compound, space group, system, functional, result
Sc2CF2, P-3m1, -, r2SCAN+rVV10 and r2SCAN, Fröhlich polaron constant α of conduction electrons 1.42; electron polaron binding energy E_p 103 meV; polaronic electron mass 0.88 m₀; Fröhlich polaron coupling constant for holes 2.51; hole polaron binding energy 182 meV; effective mass of the hole polaron 3.8 m₀
LiH3As2O7, C2/m, -, DFT (r2SCAN), stiffness matrix element C46 11.5 GPa
Y6RuO12, R-3, -, hybrid DFT (HSE06), calculated band gap E_g 1.08 eV
FeSn2(CN)6, P-3, -, r2SCAN+rVV10, main component V_zz of the EFG tensor at N -3.71 ×10²¹ V/m²; quadrupole asymmetry parameter for nitrogen 0.17; magnitude of the N quadrupole coupling constant 1.83 MHz; highest nuclear quadrupole resonance frequency of nitrogen 1.45 MHz
Rh2Ir, P-3m1, -, DFT (r2SCAN), "free-carrier plasma energy without interband screening 9.58 eV; minimum principal-axis bare plasma energy ħω_p,min 9.12 eV; plasmonic FOM (−Re ε/Im ε) at 633 nm 0.92; solar absorptance at zero transmittance 17 %; light transmittance τ_v of a 10 nm layer 9 %; width of the hyperbolic frequency range 0.00 eV"
MgLa2SiSe6, R-3, -, PBEsol+D3, CBM effective mass 0.67 m₀
SrMgRu2O8, P-3m1, -, r2SCAN shifted to the HSE06 gap, calculated absorption edge offset above E_g 0.12 eV; direct-transition absorption onset at α = 10 × 10⁴ cm⁻¹ 2.76 eV; direct absorption coefficient at 589 nm 0.00 per μm; η_max of an ideal 0.5 μm thick solar cell (direct transitions only) 11.1 %
HfTiSnO6, P312, -, HISS, calculated minimum vertical band gap 4.943 eV
HfTi3S8, C2/m, -, DFT (r2SCAN), calculated band gap E_g 0.00 eV
Pt(111)/ML Bi2Te3 junction, -, -, r2SCAN+rVV10, work per unit area to rigidly separate the interface 1.62 J m⁻²; interfacial separation d_int 2.26 Å; contact work function 5.72 eV; change in vacuum level upon adsorption of the 2D material -1.05 eV
Heusler MnFe2Si, -, applied [110]–[001] shear of +3.6%, r2SCAN+SOC, "near-Fermi-level density of states (DOS, window half-width ≈ 0.2 eV) 0.916 states/eV per atom; maximum local spin moment 2.882 Bohr magnetons; max. abs. orbital moment on a single atom 0.021 Bohr magnetons"
HfV3In2C2, P3m1, -, DFT (r2SCAN), logarithmic volume derivative of the magnetic moment 7.24; modulus of hydrostatic compression 135 GPa